{"compound": "TaPt2", "space_group": "Cmcm", "method": "PBEsol + SOC", "electron phonon coupling lambda": 0.38, "three lowest branches share of lambda [%]": 40, "superconducting temperature [K]": 0.10, "superconducting temperature anisotropic [K]": 0.11, "superconducting temperature by McMillan's formula [K]": 0.13, "superconducting temperature by Allen and Dynes formula [K]": 0.13}
{"compound": "TaN (10-10) (P-6m2) on a Co2MnGe (100) substrate", "method": "r2SCAN+rVV10", "work of separation [J/m²]": 3.52, "shortest distance across [Å]": 1.85, "contact potential [eV]": 1.23}
{"compound": "Sc8Ni2Ir", "space_group": "C2/m", "method": "DFT (r2SCAN)", "remark": "metallic, and in good metals electrons carry most of the heat", "bulk over shear modulus": 2.52, "longitudinal sound speed [km/s]": 5.08, "transverse sound speed [km/s]": 2.59, "mean sound speed [km/s]": 2.90, "Debye temperature [K]": 320, "minimum lattice thermal conductivity [W/(m K)]": 0.78}
{"compound": "TiSn7O16", "space_group": "Immm", "system": "Sb on Sn's site, site 4j at 0.5 0 0.38", "method": "r2SCAN with HSE06 band edges", "remark": "further charges may be stable", "emission width at 300 K (hole capture at charge 0) [eV]": 0.57}
{"compound": "PdN2F3", "space_group": "C2/m", "method": "r2SCAN+rVV10", "largest spin moment within a sphere [μB]": 0.46}
{"compound": "Tl2UF6", "space_group": "Immm", "method": "r2SCAN+U shifted to the HSE06 gap", "refractive index at long wavelengths": 1.70, "electronic permittivity": 2.88, "refractive index at 589 nm": 1.72, "birefringence at long wavelengths": 0.015, "birefringence at 589 nm": 0.015, "Abbe number": 43}
{"compound": "RhIrCu", "space_group": "P4/nmm", "method": "DFT (r2SCAN)", "reflectance (450 nm) [%]": 71, "reflectance (550 nm) [%]": 75, "reflectance (633 nm) [%]": 76, "reflectance (650 nm) [%]": 76}
{"compound": "Au2Ta4O11", "space_group": "Cc", "method": "DFT (r2SCAN)", "formation energy [eV/atom]": -2.4}
{"compound": "nickel metasilicate", "space_group": "R-3", "system": "-0.75% [0001] uniaxial strain", "method": "WC", "magnetic moment [μB/atom]": 0.4}
{"compound": "Pt5Sn2", "space_group": "P4/mmm", "method": "DFT (r2SCAN)", "electrons per atom (filled shells, Pt 5d)": 9.1, "band centre from the Fermi level (filled shells, Pt 5d) [eV]": -3.31, "electrons per atom (filled shells, Sn 5s)": 1.4, "band centre from the Fermi level (filled shells, Sn 5s) [eV]": -8.45, "electrons per atom (filled shells, Sn 5p)": 2.6, "band centre from the Fermi level (filled shells, Sn 5p) [eV]": -4.61}
{"compound": "Tl2ZnI4", "space_group": "P21", "method": "r2SCAN+rVV10", "gap slope with pressure [meV/GPa]": -166, "theoretical gap slope with log volume [eV]": 2.54, "theoretical least direct gap slope with log volume [eV]": 3.58, "hydrostatic bulk modulus [GPa]": 15.4}
{"compound": "SrPd4Te2", "space_group": "P4_2/mnm", "method": "DFT (r2SCAN)", "mean interband ε2 from 800 to 2500 nm": 19}